{"compound": "YFe₂Si₃", "space_group": "P3̄m1", "method": "r2SCAN", "ρ_calc [g cm⁻³]": 5.46, "energy above the lowest-energy combination of other phases [meV per atom]": 85, "atomization energy per atom [eV atom⁻¹]": 5.01, "DOS at the Fermi level [per eV per atom]": 0.34}
{"compound": "Mg₂Ti₃VS₈", "space_group": "Cm", "method": "HSE06", "calculated minimum direct energy gap [eV]": 1.21}